r²SCAN gives LaIrB (space group Cmce) a unit-cell volume (Z = 8) of 458.2 Å³ and a volume per atom of 19.09 Å³.
r2SCAN+rVV10 gives Ru$_2$CuAl$_6$ (space group Immm) a cell volume (18 atoms) of 294.3 Å³ and a volume per atom of 16.35 Å³.
r2SCAN+rVV10 predicts that PbZn$_2$Br$_6$ (space group C2/c) has a cell volume of 1124 Å³, a number of formula units Z of 4 and a volume per atom of 31.22 Å³.
BEEF-vdW gives MgHfRuPt (space group F$\bar{4}$3m) a conventional cell volume of 265.9 Å³, a number of atoms in the cell of 16 and a volume per atom of 16.62 Å³.
GGA-PBEsol predicts that Ag$_4$NiPtSe$_4$ (space group Cm) has a volume of the conventional unit cell of 381.5 Å³ and a number of formula units Z of 2.
LDA gives Ta$_2$Cu (space group P2$_1$/m) a cell volume (Z = 2) of 90.26 Å³.
SevenNet-0 (machine-learned potential) gives WMoN$_2$ (space group Pmm2) a unit cell volume of 41.65 Å³, a number of formula units Z of 1 and a volume per atom of 10.41 Å³.
r²SCAN predicts that ZnGa2SiO6 (space group P21/c) has a conventional cell volume of 413.2 Å³ and a number of atoms in the cell of 40.
r²SCAN predicts that RbKNaTlF$_6$ (space group P2$_1$) has a unit cell volume (20 atoms) of 354.8 Å³.
GGA-PBEsol predicts that CsMgTlTe2 (space group C2/m) has a cell volume V of 781.9 Å³ and a number of atoms in the cell of 20.
r2SCAN+rVV10 predicts that ScGeS3 (space group R-3) has a unit cell volume (hexagonal axes, Z = 6) of 651.3 Å³.
SevenNet-0 (machine-learned potential) predicts that Tl2CdPbS4 (space group I-42m) has a cell volume (16 atoms) of 426.3 Å³ and a volume per atom of 26.65 Å³.
PET-OMat-S (machine-learned potential) gives fluorite-type PtSn2 (space group Fm-3m) a cell volume V of 280.6 Å³ and a number of formula units Z of 4.
r²SCAN gives VMoB$_4$ (space group Immm) a cell volume V of 99.36 Å³ and a number of formula units Z of 2.
r²SCAN predicts that U2Ta (space group P6/mmm) has a volume of the conventional unit cell (3 atoms) of 57.61 Å³.
r2SCAN+rVV10 gives GeSeS$_3$ (space group R$\bar{3}$m) a unit cell volume (hexagonal axes) of 735.6 Å³ and a number of formula units Z of 6.
r2SCAN+rVV10 gives HgBe$_7$Te$_8$ (space group Pm) a unit cell volume (Z = 1) of 381.9 Å³.
MS-B86bl gives TaRu$_3$Ga$_2$ (space group P4/mmm) a unit cell volume (6 atoms) of 85.69 Å³ and a volume per atom of 14.28 Å³.
GGA-PBEsol predicts that BaPbW$_2$O$_8$ (space group I$\bar{4}$) has a unit cell volume of 374.8 Å³ and a number of formula units Z of 2.
GFN1-xTB (tight binding) gives Al$_3$BAs$_4$ (space group P3m1) a unit cell volume of 156.1 Å³ and a number of formula units Z of 1.
r2SCAN+D3(BJ) predicts that ZrPt2S2Se4 (space group P-3m1) has a cell volume (9 atoms) of 197.2 Å³ and a volume per atom of 21.91 Å³.
PET-OMAD-S (machine-learned potential) gives CuSi$_4$ (space group Ccce) a unit cell volume (Z = 4) of 286.1 Å³.
r2SCAN+U predicts that Li$_2$NiCl$_4$ (space group Cmmm) has a volume of the conventional unit cell of 261.8 Å³, a number of atoms in the cell of 14 and a volume per atom of 18.70 Å³.
r2SCAN+rVV10 gives CdSiBr6 (space group R-3) a volume of the unit cell (hexagonal axes) of 634.4 Å³ and a number of atoms in the cell of 24.
r²SCAN predicts that La$_2$AuP$_2$O (space group C2/m) has a unit cell volume of 508.3 Å³ and a number of atoms in the cell of 24.
r²SCAN gives Al2WCN2 (space group R3m, No. 160) a unit cell volume (hexagonal axes) of 190.3 Å³ and a number of atoms in the cell of 18.
r²SCAN gives LiBa$_2$AlSi$_2$ (space group Imm2) a unit cell volume of 340.4 Å³ and a number of atoms in the cell of 12.
PET-OMat-S (machine-learned potential) gives PrO$_2$ (space group Fm$\bar{3}$m) a volume of the unit cell of 187.2 Å³ and a number of formula units Z of 4.
GFN1-xTB (tight binding) predicts that ordered Ge$_{0.25}$Sn$_{0.625}$Si$_{0.125}$ (space group R3m) has a volume of the conventional unit cell (hexagonal axes) of 708.4 Å³ and a number of atoms in the cell of 24.
GGA-PBEsol gives ordered HgS$_{0.6}$Se$_{0.4}$ (space group R3m) a cell volume V (hexagonal axes) of 801.5 Å³ and a number of atoms in the cell of 30.
GGA-PBEsol gives MoGeSi (space group P$\bar{6}$2m) a conventional cell volume of 134.3 Å³ and a number of formula units Z of 3.
PET-OMat-S (machine-learned potential) predicts that MnPd$_4$CuGa$_2$ (space group P4/mmm) has a unit-cell volume of 115.9 Å³ and a number of formula units Z of 1.